Compound	Symmetry	Functional	Result
Y2PdAu	P4/mmm, tetragonal	DFT (r2SCAN)	hull distance 48 meV/atom; cohesive energy 4.84 eV/atom; density of states at the Fermi level 0.65 per eV per atom; bare electronic specific heat coefficient γ 6.16 mJ/(mol K²); density 8.98 g/cm³; ΔE_f with SOC -0.910 eV/atom
Zr5PtSb3	P63/mcm, hexagonal	DFT (r2SCAN)	hull distance 0.0 meV/atom; cohesive energy 5.56 eV/atom; density of states at the Fermi level 0.55 per eV per atom; bare electronic specific heat coefficient γ 11.61 mJ/(mol K²); density 8.80 g/cm³; ΔE_f with SOC -0.910 eV/atom
CuCr2S4	Fd-3m	DFT (r2SCAN)	hull distance 0.0 meV/atom; cohesive energy 4.13 eV/atom; density of states at the Fermi level 0.28 per eV per atom; bare electronic specific heat coefficient γ 4.69 mJ/(mol K²); density 4.13 g/cm³
Cu3AlSe4	I-42m, tetragonal	DFT (r2SCAN)	hull distance 3 meV/atom; cohesive energy 3.65 eV/atom; density of states at the Fermi level 0.76 per eV per atom; bare electronic specific heat coefficient γ 14.32 mJ/(mol K²); density 5.28 g/cm³
Sr3Ca2Cu	Immm, orthorhombic	DFT (r2SCAN)	hull distance 87 meV/atom; cohesive energy 2.20 eV/atom; density of states at the Fermi level 0.83 per eV per atom; bare electronic specific heat coefficient γ 11.76 mJ/(mol K²); density 2.54 g/cm³
Zr2Sn3	C2/m, monoclinic	DFT (r2SCAN)	hull distance 99 meV/atom; cohesive energy 4.63 eV/atom; density of states at the Fermi level 0.38 per eV per atom; bare electronic specific heat coefficient γ 4.45 mJ/(mol K²); density 7.76 g/cm³; ΔE_f with SOC -0.400 eV/atom
Ba3Sn11	Immm, orthorhombic	DFT (r2SCAN)	hull distance 113 meV/atom; cohesive energy 3.33 eV/atom; density of states at the Fermi level 0.50 per eV per atom; bare electronic specific heat coefficient γ 16.5 mJ/(mol K²); density 6.34 g/cm³; ΔE_f with SOC -0.334 eV/atom
Y4ScZn	P4/mmm, tetragonal	DFT (r2SCAN)	hull distance 63 meV/atom; cohesive energy 3.74 eV/atom; density of states at the Fermi level 0.98 per eV per atom; bare electronic specific heat coefficient γ 13.92 mJ/(mol K²); density 4.53 g/cm³
Zr3Ni5	P4/mmm, tetragonal	DFT (r2SCAN)	hull distance 102 meV/atom; cohesive energy 5.39 eV/atom; density of states at the Fermi level 0.56 per eV per atom; bare electronic specific heat coefficient γ 10.56 mJ/(mol K²); density 7.97 g/cm³
V2CrRh	P4/mmm	DFT (r2SCAN)	hull distance 51 meV/atom; cohesive energy 4.81 eV/atom; density of states at the Fermi level 0.66 per eV per atom; bare electronic specific heat coefficient γ 6.20 mJ/(mol K²); density 8.11 g/cm³
NiIrPt2	R3m, rhombohedral	DFT (r2SCAN)	hull distance 83 meV/atom; cohesive energy 5.79 eV/atom; density of states at the Fermi level 0.99 per eV per atom; bare electronic specific heat coefficient γ 9.28 mJ/(mol K²); density 18.93 g/cm³; ΔE_f with SOC -0.009 eV/atom
Sr3Mg2Ga4	C2/m, monoclinic	DFT (r2SCAN)	hull distance 56 meV/atom; cohesive energy 2.64 eV/atom; density of states at the Fermi level 0.47 per eV per atom; bare electronic specific heat coefficient γ 10.08 mJ/(mol K²); density 4.03 g/cm³
Zr2Ni4AlSi3	P-4m2	DFT (r2SCAN)	hull distance 37 meV/atom; cohesive energy 5.57 eV/atom; density of states at the Fermi level 0.43 per eV per atom; bare electronic specific heat coefficient γ 10.2 mJ/(mol K²); density 6.37 g/cm³
ScZrCS	P63mc, hexagonal	DFT (r2SCAN)	hull distance 33 meV/atom; cohesive energy 6.61 eV/atom; density of states at the Fermi level 0.39 per eV per atom; bare electronic specific heat coefficient γ 3.72 mJ/(mol K²); density 4.86 g/cm³
Rb3Ag2NiCl8	P-3m1, trigonal	r2SCAN+U+rVV10	hull distance 110 meV/atom; density of states at the Fermi level 0.17 per eV per atom; bare electronic specific heat coefficient γ 5.7 mJ/(mol K²); density 3.51 g/cm³
Pd8Sn2Te	I4/mmm, tetragonal	DFT (r2SCAN)	hull distance 26 meV/atom; cohesive energy 4.21 eV/atom; density of states at the Fermi level 0.40 per eV per atom; bare electronic specific heat coefficient γ 10.3 mJ/(mol K²); density 10.79 g/cm³; ΔE_f with SOC -0.423 eV/atom
Ti2CuGa3	Fmmm	DFT (r2SCAN)	hull distance 29 meV/atom; cohesive energy 4.04 eV/atom; density of states at the Fermi level 0.33 per eV per atom; bare electronic specific heat coefficient γ 4.62 mJ/(mol K²); density 6.87 g/cm³
SbAs2P	R3m, rhombohedral	r2SCAN+rVV10	hull distance 63 meV/atom; cohesive energy 3.06 eV/atom; density of states at the Fermi level 0.09 per eV per atom; bare electronic specific heat coefficient γ 0.80 mJ/(mol K²); density 5.57 g/cm³; ΔE_f with SOC 0.060 eV/atom
Sr2Al2Ge2P	C2/m, monoclinic	DFT (r2SCAN)	hull distance 104 meV/atom; cohesive energy 3.78 eV/atom; density of states at the Fermi level 0.36 per eV per atom; bare electronic specific heat coefficient γ 5.95 mJ/(mol K²); density 3.96 g/cm³
YAgSn	P63mc	DFT (r2SCAN)	hull distance 0.0 meV/atom; cohesive energy 4.08 eV/atom; density of states at the Fermi level 0.13 per eV per atom; bare electronic specific heat coefficient γ 0.87 mJ/(mol K²); density 7.34 g/cm³; ΔE_f with SOC -0.668 eV/atom
V3W	P4/mmm, tetragonal	DFT (r2SCAN)	hull distance 7 meV/atom; cohesive energy 5.54 eV/atom; density of states at the Fermi level 1.21 per eV per atom; bare electronic specific heat coefficient γ 11.44 mJ/(mol K²); density 10 g/cm³; ΔE_f with SOC -0.037 eV/atom
La2MgCBi	P4/mmm, tetragonal	r2SCAN+rVV10	hull distance 95 meV/atom; cohesive energy 4.68 eV/atom; density of states at the Fermi level 0.37 per eV per atom; bare electronic specific heat coefficient γ 4.40 mJ/(mol K²); density 6.90 g/cm³; ΔE_f with SOC -0.563 eV/atom
SrPt3Ge	P4/nmm, tetragonal	DFT (r2SCAN)	hull distance 42 meV/atom; cohesive energy 5.33 eV/atom; density of states at the Fermi level 0.27 per eV per atom; bare electronic specific heat coefficient γ 3.20 mJ/(mol K²); density 12.82 g/cm³; ΔE_f with SOC -0.741 eV/atom
Sc6NiGa5	Cmmm, orthorhombic	DFT (r2SCAN)	hull distance 62 meV/atom; cohesive energy 4.19 eV/atom; density of states at the Fermi level 0.48 per eV per atom; bare electronic specific heat coefficient γ 13.6 mJ/(mol K²); density 5.15 g/cm³